Calculated properties

rhombohedral yttrium indium sulfide (YInS2) in R3m, no. 160 by r2SCAN with spin–orbit coupling -> undoped electrical conductivity over relaxation time along the a axis at 600 K 0.00010 ×10¹⁸ per Ω m s, undoped electrical conductivity over relaxation time along the a axis at 900 K 0.0074 ×10¹⁸ per Ω m s, undoped conductivity σ along lattice vector c divided by scattering time τ at 600 K 0.00019 ×10¹⁸ per Ω m s, undoped conductivity σ along lattice vector c divided by scattering time τ at 900 K 0.013 ×10¹⁸ per Ω m s
Sr2BiGaO6 in I4/m by r2SCAN with spin–orbit coupling (remark: The undoped crystal's own electrons and holes change the coefficient by 10 μV/K or more up to 10¹⁹ per cm³ at 900 K, and the second set's often at heavier doping and lower temperature too. Those values hang on the gap, and on giving electrons and holes the same relaxation time. r2SCAN usually makes a gap too narrow. HSE06 gives these bands a gap of 1.80 eV) -> σ/τ (undoped, 600 K) 0.00070 ×10¹⁸ per Ω m s, σ/τ (undoped, 900 K) 0.032 ×10¹⁸ per Ω m s
D022 NbAl3 by r2SCAN with spin–orbit coupling (remark: The undoped crystal's own electrons and holes change the coefficient by 10 μV/K or more up to 10²¹ per cm³ at 300 K, up to 10²¹ at 600 K and up to 10²¹ at 900 K, and the second set's often at heavier doping and lower temperature too. Those values hang on the overlap, and on giving electrons and holes the same relaxation time. HSE06 gives these bands no gap) -> undoped electrical conductivity over relaxation time along the a axis at room temperature 44 ×10¹⁸ per Ω m s, undoped electrical conductivity over relaxation time along the a axis at 600 K 46 ×10¹⁸ per Ω m s, undoped electrical conductivity over relaxation time along the a axis at 900 K 48 ×10¹⁸ per Ω m s, undoped conductivity σ along lattice vector c divided by scattering time τ at room temperature 53 ×10¹⁸ per Ω m s, undoped conductivity σ along lattice vector c divided by scattering time τ at 600 K 62 ×10¹⁸ per Ω m s, undoped conductivity σ along lattice vector c divided by scattering time τ at 900 K 71 ×10¹⁸ per Ω m s
monoclinic calcium silver scandium telluride (Ca2AgScTe4) in P2/m, no. 10 by HSE06 with spin–orbit coupling -> σ/τ (undoped, 600 K) 0.0032 ×10¹⁸ per Ω m s, σ/τ (undoped, 900 K) 0.068 ×10¹⁸ per Ω m s
orthorhombic barium strontium magnesium phosphide (BaSrMgP2) in Cmc2_1, no. 36 by r2SCAN with spin–orbit coupling -> undoped electrical conductivity over relaxation time along the a axis at 900 K 0.0034 ×10¹⁸ per Ω m s, undoped electrical conductivity over relaxation time along the b axis at 900 K 0.00082 ×10¹⁸ per Ω m s, undoped conductivity σ along lattice vector c divided by scattering time τ at 900 K 0.0014 ×10¹⁸ per Ω m s
triclinic barium bismuth oxide (Ba2BiO4) in P1, no. 1 by HSE06 with spin–orbit coupling -> undoped electrical conductivity over relaxation time along the third principal axis at room temperature 2.5e-07 ×10¹⁸ per Ω m s, undoped electrical conductivity over relaxation time along the third principal axis at 600 K 0.00011 ×10¹⁸ per Ω m s, undoped electrical conductivity over relaxation time along the third principal axis at 900 K 0.0010 ×10¹⁸ per Ω m s
triclinic In5 Sb3 Sn1 Te1 in P1, no. 1 by r2SCAN with spin–orbit coupling (remark: The undoped crystal's own electrons and holes change the coefficient by 10 μV/K or more up to 10¹⁹ per cm³ at 300 K, up to 10¹⁹ at 600 K and up to 10²⁰ at 900 K, and the second set's often at heavier doping and lower temperature too. Those values, of which some even have their sign reversed, hang on the gap, and on giving electrons and holes the same relaxation time. r2SCAN usually makes a gap too narrow. HSE06 gives these bands a gap of 0.12 eV) -> σ/τ (undoped, 300 K) 0.41 ×10¹⁸ per Ω m s, σ/τ (undoped, 600 K) 1.1 ×10¹⁸ per Ω m s, σ/τ (undoped, 900 K) 2.0 ×10¹⁸ per Ω m s
monoclinic ordered YAgTe0.5Se1.5 in Cm, no. 8 by HSE06 with spin–orbit coupling -> σ/τ (undoped, 900 K) 0.00040 ×10¹⁸ per Ω m s
LiBeSb in P63mc by HSE06 with spin–orbit coupling -> σ/τ (undoped, 600 K) 0.00014 ×10¹⁸ per Ω m s, σ/τ (undoped, 900 K) 0.010 ×10¹⁸ per Ω m s
rhombohedral ordered CdTe0.2S0.8 in R3m, no. 160 by HSE06 with spin–orbit coupling -> σ/τ (undoped, 300 K) 0.0027 ×10¹⁸ per Ω m s, σ/τ (undoped, 600 K) 0.12 ×10¹⁸ per Ω m s, σ/τ (undoped, 900 K) 0.53 ×10¹⁸ per Ω m s
hexagonal calcium magnesium germanide (CaMgGe) in P-62m, no. 189 by r2SCAN with spin–orbit coupling (remark: The undoped crystal's own electrons and holes change the coefficient by 10 μV/K or more up to 10¹⁸ per cm³ at 300 K, up to 10¹⁹ at 600 K and up to 10²⁰ at 900 K, and the second set's often at heavier doping and lower temperature too. Those values, of which some even have their sign reversed, hang on the gap, and on giving electrons and holes the same relaxation time. r2SCAN usually makes a gap too narrow. HSE06 gives these bands a gap of 0.24 eV) -> undoped electrical conductivity over relaxation time along the a axis at room temperature 0.10 ×10¹⁸ per Ω m s, undoped electrical conductivity over relaxation time along the a axis at 600 K 0.46 ×10¹⁸ per Ω m s, undoped electrical conductivity over relaxation time along the a axis at 900 K 1.2 ×10¹⁸ per Ω m s, undoped conductivity σ along lattice vector c divided by scattering time τ at room temperature 0.28 ×10¹⁸ per Ω m s, undoped conductivity σ along lattice vector c divided by scattering time τ at 600 K 1.7 ×10¹⁸ per Ω m s, undoped conductivity σ along lattice vector c divided by scattering time τ at 900 K 4.6 ×10¹⁸ per Ω m s
kesterite Ag2ZnSnTe4 by HSE06 with spin–orbit coupling -> σ/τ (undoped, 600 K) 0.0030 ×10¹⁸ per Ω m s, σ/τ (undoped, 900 K) 0.056 ×10¹⁸ per Ω m s
AgNb(PO4)2 in C2/m by r2SCAN with spin–orbit coupling (remark: The holes are so heavy that they may hop rather than move in bands, which the calculation assumes) -> intrinsic conductivity per unit relaxation time (σ/τ) along the best-conducting principal axis at T = 900 K 0.00035 ×10¹⁸ per Ω m s, undoped σ/τ along the second-best conducting axis at 900 K 8e-05 ×10¹⁸ per Ω m s, undoped electrical conductivity over relaxation time along the third principal axis at 900 K 3.9e-05 ×10¹⁸ per Ω m s
YSb3S6 in P21/m by r2SCAN with spin–orbit coupling (remark: The undoped crystal's own electrons and holes change the coefficient by 10 μV/K or more up to 10¹⁸ per cm³ at 900 K, and the second set's often at heavier doping and lower temperature too. Those values hang on the gap, and on giving electrons and holes the same relaxation time. r2SCAN usually makes a gap too narrow. HSE06 gives these bands a gap of 1.49 eV) -> σ/τ (undoped, 600 K) 0.00020 ×10¹⁸ per Ω m s, σ/τ (undoped, 900 K) 0.0098 ×10¹⁸ per Ω m s
BaAgAs in P63/mmc by HSE06 with spin–orbit coupling -> undoped electrical conductivity over relaxation time along the a axis at room temperature 3.1e-06 ×10¹⁸ per Ω m s, undoped electrical conductivity over relaxation time along the a axis at 600 K 0.0078 ×10¹⁸ per Ω m s, undoped electrical conductivity over relaxation time along the a axis at 900 K 0.16 ×10¹⁸ per Ω m s, undoped conductivity σ along lattice vector c divided by scattering time τ at room temperature 5.7e-07 ×10¹⁸ per Ω m s, undoped conductivity σ along lattice vector c divided by scattering time τ at 600 K 0.0016 ×10¹⁸ per Ω m s, undoped conductivity σ along lattice vector c divided by scattering time τ at 900 K 0.031 ×10¹⁸ per Ω m s
zinc-blende AlAs in F-43m, no. 216 by r2SCAN with spin–orbit coupling -> σ/τ (undoped, 900 K) 0.00024 ×10¹⁸ per Ω m s
monoclinic Ga2 Se1 Te2 in Cc, no. 9 by r2SCAN with spin–orbit coupling -> intrinsic conductivity per unit relaxation time (σ/τ) along the best-conducting principal axis at T = 600 K 1.3e-05 ×10¹⁸ per Ω m s, intrinsic conductivity per unit relaxation time (σ/τ) along the best-conducting principal axis at T = 900 K 0.0021 ×10¹⁸ per Ω m s, undoped σ/τ along the second-best conducting axis at 600 K 1.3e-05 ×10¹⁸ per Ω m s, undoped σ/τ along the second-best conducting axis at 900 K 0.0020 ×10¹⁸ per Ω m s, undoped electrical conductivity over relaxation time along the third principal axis at 900 K 0.0012 ×10¹⁸ per Ω m s
monoclinic In4 S4 Si1 in Cc, no. 9 by HSE06 with spin–orbit coupling -> intrinsic conductivity per unit relaxation time (σ/τ) along the best-conducting principal axis at T = 600 K 0.00016 ×10¹⁸ per Ω m s, intrinsic conductivity per unit relaxation time (σ/τ) along the best-conducting principal axis at T = 900 K 0.013 ×10¹⁸ per Ω m s, undoped σ/τ along the second-best conducting axis at 600 K 0.00010 ×10¹⁸ per Ω m s, undoped σ/τ along the second-best conducting axis at 900 K 0.0081 ×10¹⁸ per Ω m s, undoped electrical conductivity over relaxation time along the third principal axis at 600 K 4.5e-05 ×10¹⁸ per Ω m s, undoped electrical conductivity over relaxation time along the third principal axis at 900 K 0.0036 ×10¹⁸ per Ω m s
hexagonal magnesium nickel boride (MgNi3B2) in P6_422, no. 181 by r2SCAN with spin–orbit coupling (remark: The undoped crystal's own electrons and holes change the coefficient by 10 μV/K or more up to 10²¹ per cm³ at 300 K, up to 10²¹ at 600 K and up to 10²¹ at 900 K, and the second set's often at heavier doping and lower temperature too. Those values hang on the overlap, and on giving electrons and holes the same relaxation time. r2SCAN can close a real gap) -> undoped electrical conductivity over relaxation time along the a axis at room temperature 48 ×10¹⁸ per Ω m s, undoped electrical conductivity over relaxation time along the a axis at 600 K 62 ×10¹⁸ per Ω m s, undoped electrical conductivity over relaxation time along the a axis at 900 K 77 ×10¹⁸ per Ω m s, undoped conductivity σ along lattice vector c divided by scattering time τ at room temperature 100 ×10¹⁸ per Ω m s, undoped conductivity σ along lattice vector c divided by scattering time τ at 600 K 110 ×10¹⁸ per Ω m s, undoped conductivity σ along lattice vector c divided by scattering time τ at 900 K 110 ×10¹⁸ per Ω m s
CoSb3 skutterudite by r2SCAN with spin–orbit coupling (remark: The undoped crystal's own electrons and holes change the coefficient by 10 μV/K or more up to 10¹⁸ per cm³ at 600 K and up to 10¹⁹ at 900 K, and the second set's often at heavier doping and lower temperature too. Those values hang on the gap, and on giving electrons and holes the same relaxation time. HSE06 gives these bands a gap of 0.65 eV) -> σ/τ (undoped, 300 K) 0.00058 ×10¹⁸ per Ω m s, σ/τ (undoped, 600 K) 0.11 ×10¹⁸ per Ω m s, σ/τ (undoped, 900 K) 0.69 ×10¹⁸ per Ω m s
PtS in P42/mmc by r2SCAN with spin–orbit coupling (remark: The undoped crystal's own electrons and holes change the coefficient by 10 μV/K or more up to 10¹⁸ per cm³ at 600 K and up to 10¹⁹ at 900 K, and the second set's often at heavier doping and lower temperature too. Those values, of which some even have their sign reversed, hang on the gap, and on giving electrons and holes the same relaxation time. r2SCAN usually makes a gap too narrow. HSE06 gives these bands a gap of 1.48 eV) -> undoped electrical conductivity over relaxation time along the a axis at 600 K 0.0094 ×10¹⁸ per Ω m s, undoped electrical conductivity over relaxation time along the a axis at 900 K 0.19 ×10¹⁸ per Ω m s, undoped conductivity σ along lattice vector c divided by scattering time τ at 600 K 0.0083 ×10¹⁸ per Ω m s, undoped conductivity σ along lattice vector c divided by scattering time τ at 900 K 0.19 ×10¹⁸ per Ω m s
Zr2SeS3 in C2/m by r2SCAN with spin–orbit coupling (remark: The undoped crystal's own electrons and holes change the coefficient by 10 μV/K or more up to 10¹⁹ per cm³ at 900 K, and the second set's often at heavier doping and lower temperature too. Those values hang on the gap, and on giving electrons and holes the same relaxation time. r2SCAN usually makes a gap too narrow. HSE06 gives these bands a gap of 1.26 eV) -> intrinsic conductivity per unit relaxation time (σ/τ) along the best-conducting principal axis at T = 600 K 0.0024 ×10¹⁸ per Ω m s, intrinsic conductivity per unit relaxation time (σ/τ) along the best-conducting principal axis at T = 900 K 0.080 ×10¹⁸ per Ω m s, undoped σ/τ along the second-best conducting axis at 600 K 0.0023 ×10¹⁸ per Ω m s, undoped σ/τ along the second-best conducting axis at 900 K 0.071 ×10¹⁸ per Ω m s, undoped electrical conductivity over relaxation time along the third principal axis at 600 K 0.0013 ×10¹⁸ per Ω m s, undoped electrical conductivity over relaxation time along the third principal axis at 900 K 0.042 ×10¹⁸ per Ω m s
cubic ordered In0.25Al0.75As in P-43m, no. 215 by r2SCAN with spin–orbit coupling -> σ/τ (undoped, 900 K) 0.00018 ×10¹⁸ per Ω m s
monoclinic Cu1 Ga1 O1 S1 in P2_1/c, no. 14 by r2SCAN with spin–orbit coupling (remark: The undoped crystal's own electrons and holes change the coefficient by 10 μV/K or more up to 10¹⁹ per cm³ at 600 K and up to 10²⁰ at 900 K, and the second set's often at heavier doping and lower temperature too. Those values, of which some even have their sign reversed, hang on the gap, and on giving electrons and holes the same relaxation time. r2SCAN usually makes a gap too narrow. HSE06 gives these bands a gap of 1.33 eV) -> σ/τ (undoped, 300 K) 0.00083 ×10¹⁸ per Ω m s, σ/τ (undoped, 600 K) 0.14 ×10¹⁸ per Ω m s, σ/τ (undoped, 900 K) 0.88 ×10¹⁸ per Ω m s
monoclinic barium calcium gallium arsenide (Ba2CaGa2As4) in C2/m, no. 12 by r2SCAN with spin–orbit coupling (remark: The undoped crystal's own electrons and holes change the coefficient by 10 μV/K or more up to 10¹⁸ per cm³ at 300 K, up to 10²⁰ at 600 K and up to 10²⁰ at 900 K, and the second set's often at heavier doping and lower temperature too. Those values, of which some even have their sign reversed, hang on the gap, and on giving electrons and holes the same relaxation time. r2SCAN usually makes a gap too narrow. HSE06 gives these bands a gap of 0.52 eV) -> σ/τ (undoped, 300 K) 0.054 ×10¹⁸ per Ω m s, σ/τ (undoped, 600 K) 1.2 ×10¹⁸ per Ω m s, σ/τ (undoped, 900 K) 4.3 ×10¹⁸ per Ω m s
orthorhombic Cu1 S2 Se1 Sn1 Y1 in Cmcm, no. 63 by r2SCAN with spin–orbit coupling (remark: The undoped crystal's own electrons and holes change the coefficient by 10 μV/K or more up to 10¹⁸ per cm³ at 900 K, and the second set's often at heavier doping and lower temperature too. Those values hang on the gap, and on giving electrons and holes the same relaxation time. r2SCAN usually makes a gap too narrow) -> undoped electrical conductivity over relaxation time along the a axis at 600 K 0.00019 ×10¹⁸ per Ω m s, undoped electrical conductivity over relaxation time along the a axis at 900 K 0.016 ×10¹⁸ per Ω m s, undoped electrical conductivity over relaxation time along the b axis at 600 K 0.00015 ×10¹⁸ per Ω m s, undoped electrical conductivity over relaxation time along the b axis at 900 K 0.012 ×10¹⁸ per Ω m s, undoped conductivity σ along lattice vector c divided by scattering time τ at 600 K 5.4e-05 ×10¹⁸ per Ω m s, undoped conductivity σ along lattice vector c divided by scattering time τ at 900 K 0.0041 ×10¹⁸ per Ω m s
triclinic As2 Bi1 S4 in P1, no. 1 by HSE06 with spin–orbit coupling -> σ/τ (undoped, 900 K) 0.0016 ×10¹⁸ per Ω m s
rhombohedral scandium telluride (Sc2Te3) in R-3, no. 148 by r2SCAN with spin–orbit coupling (remark: The undoped crystal's own electrons and holes change the coefficient by 10 μV/K or more up to 10¹⁸ per cm³ at 300 K, up to 10¹⁹ at 600 K and up to 10²⁰ at 900 K, and the second set's often at heavier doping and lower temperature too. Those values hang on the gap, and on giving electrons and holes the same relaxation time. r2SCAN usually makes a gap too narrow. HSE06 gives these bands a gap of 0.56 eV) -> undoped electrical conductivity over relaxation time along the a axis at room temperature 0.097 ×10¹⁸ per Ω m s, undoped electrical conductivity over relaxation time along the a axis at 600 K 1.5 ×10¹⁸ per Ω m s, undoped electrical conductivity over relaxation time along the a axis at 900 K 4.4 ×10¹⁸ per Ω m s, undoped conductivity σ along lattice vector c divided by scattering time τ at room temperature 0.046 ×10¹⁸ per Ω m s, undoped conductivity σ along lattice vector c divided by scattering time τ at 600 K 0.98 ×10¹⁸ per Ω m s, undoped conductivity σ along lattice vector c divided by scattering time τ at 900 K 3.1 ×10¹⁸ per Ω m s
orthorhombic potassium copper vanadium selenide (K2CuVSe4) in Fddd, no. 70 by r2SCAN with spin–orbit coupling (remark: The undoped crystal's own electrons and holes change the coefficient by 10 μV/K or more up to 10¹⁸ per cm³ at 900 K, and the second set's often at heavier doping and lower temperature too. Those values hang on the gap, and on giving electrons and holes the same relaxation time. r2SCAN usually makes a gap too narrow) -> undoped electrical conductivity over relaxation time along the a axis at 600 K 0.00034 ×10¹⁸ per Ω m s, undoped electrical conductivity over relaxation time along the a axis at 900 K 0.024 ×10¹⁸ per Ω m s, undoped electrical conductivity over relaxation time along the b axis at 600 K 0.00014 ×10¹⁸ per Ω m s, undoped electrical conductivity over relaxation time along the b axis at 900 K 0.0078 ×10¹⁸ per Ω m s, undoped conductivity σ along lattice vector c divided by scattering time τ at 600 K 1.8e-05 ×10¹⁸ per Ω m s, undoped conductivity σ along lattice vector c divided by scattering time τ at 900 K 0.0012 ×10¹⁸ per Ω m s
trigonal intermetallic Sr2CaBi2 in P-3m1, no. 164 by r2SCAN with spin–orbit coupling (remark: The undoped crystal's own electrons and holes change the coefficient by 10 μV/K or more up to 10¹⁸ per cm³ at 600 K and up to 10¹⁹ at 900 K, and the second set's often at heavier doping and lower temperature too. Those values hang on the gap, and on giving electrons and holes the same relaxation time. r2SCAN usually makes a gap too narrow. HSE06 gives these bands a gap of 0.32 eV) -> σ/τ (undoped, 300 K) 0.00037 ×10¹⁸ per Ω m s, σ/τ (undoped, 600 K) 0.053 ×10¹⁸ per Ω m s, σ/τ (undoped, 900 K) 0.38 ×10¹⁸ per Ω m s
BiSb3S6 in P21/m by r2SCAN with spin–orbit coupling (remark: The undoped crystal's own electrons and holes change the coefficient by 10 μV/K or more up to 10¹⁹ per cm³ at 900 K, and the second set's often at heavier doping and lower temperature too. Those values hang on the gap, and on giving electrons and holes the same relaxation time. r2SCAN usually makes a gap too narrow. HSE06 gives these bands a gap of 1.24 eV) -> σ/τ (undoped, 600 K) 0.0012 ×10¹⁸ per Ω m s, σ/τ (undoped, 900 K) 0.032 ×10¹⁸ per Ω m s
Ba2Ca2P2Se in I4/mmm by r2SCAN with spin–orbit coupling (remark: The undoped crystal's own electrons and holes change the coefficient by 10 μV/K or more up to 10¹⁸ per cm³ at 600 K and up to 10¹⁹ at 900 K, and the second set's often at heavier doping and lower temperature too. Those values, of which some even have their sign reversed, hang on the gap, and on giving electrons and holes the same relaxation time. r2SCAN usually makes a gap too narrow. HSE06 gives these bands a gap of 1.00 eV) -> undoped electrical conductivity over relaxation time along the a axis at 600 K 0.010 ×10¹⁸ per Ω m s, undoped electrical conductivity over relaxation time along the a axis at 900 K 0.16 ×10¹⁸ per Ω m s, undoped conductivity σ along lattice vector c divided by scattering time τ at 600 K 0.0082 ×10¹⁸ per Ω m s, undoped conductivity σ along lattice vector c divided by scattering time τ at 900 K 0.097 ×10¹⁸ per Ω m s